DFT results

Within PET-OMAD-S (machine-learned potential), PbMgP2 [No. 122] is found to have a lowest Γ-point phonon frequency excluding acoustic modes (imaginary reported as negative) of 56.48 cm-1, an average linear CTE at 300 K of 3.123 ×10⁻⁶ K⁻¹, a Grüneisen coefficient at a temperature of 300 K of 0.334, a C_p(300 K) of 90.64 J/(mol K) and a third-law entropy at 298.15 K of 130.24 J/(mol K).
ordered InP0.5As0.5 [No. 115] was studied in PBEsol, where its lowest Γ-point phonon frequency excluding acoustic modes (imaginary reported as negative) equals 48.76 cm-1, its average linear CTE at 300 K equals 4.819 ×10⁻⁶ K⁻¹, its Grüneisen coefficient at a temperature of 300 K equals 0.613, its C_p(300 K) equals 46.58 J/(mol K) and its third-law entropy at 298.15 K equals 71.40 J/(mol K).
AlLu3N [No. 221] was studied in PBEsol, where its lowest Γ-point phonon frequency excluding acoustic modes (imaginary reported as negative) equals 107.5 cm-1, its average linear CTE at 300 K equals 8.185 ×10⁻⁶ K⁻¹, its Grüneisen coefficient at a temperature of 300 K equals 1.325, its C_p(300 K) equals 115.00 J/(mol K) and its third-law entropy at 298.15 K equals 165.25 J/(mol K).
Within PET-OMAD-S (machine-learned potential), BeSnP2 [I-42d] is found to have a lowest Γ-point phonon frequency excluding acoustic modes (imaginary reported as negative) of 95.59 cm-1, an average linear CTE at 300 K of 3.800 ×10⁻⁶ K⁻¹, a Grüneisen coefficient at a temperature of 300 K of 0.498, a C_p(300 K) of 81.80 J/(mol K) and a third-law entropy at 298.15 K of 94.00 J/(mol K).
InAg2Au [No. 123] was studied in PBEsol, where its lowest Γ-point phonon frequency excluding acoustic modes (imaginary reported as negative) equals 76.76 cm-1, its average linear CTE at 300 K equals 19.69 ×10⁻⁶ K⁻¹, its Grüneisen coefficient at a temperature of 300 K equals 2.953, its C_p(300 K) equals 103.80 J/(mol K) and its third-law entropy at 298.15 K equals 186.28 J/(mol K).
Al2InYN4 [No. 82] was studied in PET-OMAD-S (machine-learned potential), where its lowest Γ-point phonon frequency excluding acoustic modes (imaginary reported as negative) equals 145.1 cm-1, its average linear CTE at 300 K equals 4.162 ×10⁻⁶ K⁻¹, its Grüneisen coefficient at a temperature of 300 K equals 0.840, its C_p(300 K) equals 143.84 J/(mol K) and its third-law entropy at 298.15 K equals 136.96 J/(mol K).
Within r2SCAN, Nb3Te [Pm-3n] is found to have a lowest Γ-point phonon frequency excluding acoustic modes (imaginary reported as negative) of 113.7 cm-1, an average linear CTE at 300 K of 7.903 ×10⁻⁶ K⁻¹, a Grüneisen coefficient at a temperature of 300 K of 1.952, a C_p(300 K) of 96.96 J/(mol K) and a third-law entropy at 298.15 K of 129.48 J/(mol K).
BaS [No. 194] was studied in PBEsol, where its lowest Γ-point phonon frequency excluding acoustic modes (imaginary reported as negative) equals 81.06 cm-1, its average linear CTE at 300 K equals 13.88 ×10⁻⁶ K⁻¹, its linear thermal expansion coefficient perpendicular to the c axis at 300 K equals 14.07 ×10⁻⁶ K⁻¹, its CTE ∥ c at 300 K equals 13.51 ×10⁻⁶ K⁻¹, its Grüneisen coefficient at a temperature of 300 K equals 1.447 and its C_p(300 K) equals 48.80 J/(mol K). In the lab, BaS (Fm-3m) shows a heat capacity of 49.37 J/(mol K) (298 K). In the lab, BaS (cubic, Fm-3m) shows a linear thermal expansion coefficient of 12 10⁻⁶/K (298 to 1273 K).
MoWTiTa [No. 216] was studied in PBEsol, where its lowest Γ-point phonon frequency excluding acoustic modes (imaginary reported as negative) equals 161.7 cm-1, its average linear CTE at 300 K equals 6.534 ×10⁻⁶ K⁻¹, its Grüneisen coefficient at a temperature of 300 K equals 1.737, its C_p(300 K) equals 98.28 J/(mol K) and its third-law entropy at 298.15 K equals 134.12 J/(mol K).
Within PET-OMAD-S (machine-learned potential), GaB3P2Sb2 [No. 35] is found to have a lowest Γ-point phonon frequency excluding acoustic modes (imaginary reported as negative) of 106.0 cm-1, an average linear CTE at 300 K of 4.859 ×10⁻⁶ K⁻¹, a Grüneisen coefficient at a temperature of 300 K of 0.790, a C_p(300 K) of 154.80 J/(mol K) and a third-law entropy at 298.15 K of 164.48 J/(mol K).
Within PBEsol, YRbO2 [No. 166] is found to have a lowest Γ-point phonon frequency excluding acoustic modes (imaginary reported as negative) of 75.71 cm-1, an average linear CTE at 300 K of 12.62 ×10⁻⁶ K⁻¹, a linear thermal expansion coefficient perpendicular to the c axis at 300 K of 10.91 ×10⁻⁶ K⁻¹, a CTE ∥ c at 300 K of 16.02 ×10⁻⁶ K⁻¹, a Grüneisen coefficient at a temperature of 300 K of 1.514 and a C_p(300 K) of 88.60 J/(mol K).
cubic double perovskite TaScBa2O6 was studied in PBEsol, where its lowest Γ-point phonon frequency excluding acoustic modes (imaginary reported as negative) equals 85.91 cm-1, its average linear CTE at 300 K equals 7.453 ×10⁻⁶ K⁻¹, its Grüneisen coefficient at a temperature of 300 K equals 1.475, its C_p(300 K) equals 207.2 J/(mol K) and its third-law entropy at 298.15 K equals 240.8 J/(mol K).
Within PET-OMAD-S (machine-learned potential), 4H-SiC (at 5 GPa) is found to have a lowest Γ-point phonon frequency excluding acoustic modes (imaginary reported as negative) of 185.1 cm-1, an average linear CTE at 300 K of 1.962 ×10⁻⁶ K⁻¹, a linear thermal expansion coefficient perpendicular to the c axis at 300 K of 1.599 ×10⁻⁶ K⁻¹, a CTE ∥ c at 300 K of 2.688 ×10⁻⁶ K⁻¹, a Grüneisen coefficient at a temperature of 300 K of 0.624 and a C_p(300 K) of 26.82 J/(mol K). Measurements on SiC (4H, P63mc) at ambient pressure find a linear thermal expansion coefficient of 4 10⁻⁶/K, a linear thermal expansion coefficient of 4.2 10⁻⁶/K (in the basal plane), a linear thermal expansion coefficient of 4.16 10⁻⁶/K (along c) and a heat capacity of 27.6 J/(mol K) (298 K). Measurements on SiC (phase not stated) at ambient pressure find a Grüneisen parameter of 0.76 (300 K).
ordered In0.5Al0.5P0.5Sb0.5 [No. 17] was studied in PBEsol, where its lowest Γ-point phonon frequency excluding acoustic modes (imaginary reported as negative) equals 45.86 cm-1, its average linear CTE at 300 K equals 3.704 ×10⁻⁶ K⁻¹, its Grüneisen coefficient at a temperature of 300 K equals 0.473, its C_p(300 K) equals 45.58 J/(mol K) and its third-law entropy at 298.15 K equals 66.68 J/(mol K).
YCaS2 [No. 123] was studied in PET-OMAD-S (machine-learned potential), where its lowest Γ-point phonon frequency excluding acoustic modes (imaginary reported as negative) equals 110.3 cm-1, its average linear CTE at 300 K equals 11.71 ×10⁻⁶ K⁻¹, its linear thermal expansion coefficient perpendicular to the c axis at 300 K equals 11.64 ×10⁻⁶ K⁻¹, its CTE ∥ c at 300 K equals 11.87 ×10⁻⁶ K⁻¹, its Grüneisen coefficient at a temperature of 300 K equals 1.522 and its C_p(300 K) equals 93.00 J/(mol K).
Ta2CrRu [Fm-3m] was studied in PBEsol, where its lowest Γ-point phonon frequency excluding acoustic modes (imaginary reported as negative) equals 168.3 cm-1, its average linear CTE at 300 K equals 5.636 ×10⁻⁶ K⁻¹, its Grüneisen coefficient at a temperature of 300 K equals 1.712, its C_p(300 K) equals 94.56 J/(mol K) and its third-law entropy at 298.15 K equals 121.16 J/(mol K).